Calculations on HfZrCuZn (space group P4mm, no. 99) with r2SCAN yield a states at the Fermi level per eV per atom of its element (Hf 5d) of 0.92, a states at the Fermi level per eV per atom of its element (Zr 4d) of 1.19, a states at the Fermi level per eV per atom of its element (Cu 3d) of 0.20 and a states at the Fermi level per eV per atom of its element (Zn 3d) of 0.018.
Calculations on BaCa2Ag (space group Cmcm) with r2SCAN yield a states at the Fermi level per eV per atom of its element (Ba 5d) of 1.20, a states at the Fermi level per eV per atom of its element (Ca 3d) of 0.61 and a states at the Fermi level per eV per atom of its element (Ag 4d) of 0.029.
With r2SCAN, we obtain for La2Mg2Ni15 (space group R-3m) a states at the Fermi level per eV per atom of its element (La 5d) of 0.33, a states at the Fermi level per eV per atom of its element (La 4f) of 0.051 and a states at the Fermi level per eV per atom of its element (Ni 3d) of 0.85.
With r2SCAN, we obtain for La3Co3Ag (space group P63/m, no. 176) a states at the Fermi level per eV per atom of its element (La 5d) of 0.81, a states at the Fermi level per eV per atom of its element (La 4f) of 0.072, a states at the Fermi level per eV per atom of its element (Co 3d) of 0.81 and a states at the Fermi level per eV per atom of its element (Ag 4d) of 0.032.
With r2SCAN, we obtain for CuPdZr2F11 (space group C2/m, no. 12) a states at the Fermi level per eV per atom of its element (Cu 3d) of 2.81, a states at the Fermi level per eV per atom of its element (Pd 4d) of 2.75, a states at the Fermi level per eV per atom of its element (Zr 4d) of 0.053 and a states at the Fermi level per eV per atom of its element (F 2p) of 0.058.
Calculations on CaIrPd (space group Imma, no. 74) with r2SCAN yield a states at the Fermi level per eV per atom of its element (Ca 3d) of 0.10, a states at the Fermi level per eV per atom of its element (Ir 5d) of 0.79 and a states at the Fermi level per eV per atom of its element (Pd 4d) of 0.38.
With r2SCAN, we obtain for LaYMg (space group I4mm, no. 107) a states at the Fermi level per eV per atom of its element (La 5d) of 1.06, a states at the Fermi level per eV per atom of its element (La 4f) of 0.094 and a states at the Fermi level per eV per atom of its element (Y 4d) of 0.91.
Calculations on VRu2Ir (space group Amm2, no. 38) with r2SCAN yield a states at the Fermi level per eV per atom of its element (V 3d) of 1.02, a states at the Fermi level per eV per atom of its element (Ru 4d) of 0.93 and a states at the Fermi level per eV per atom of its element (Ir 5d) of 0.56.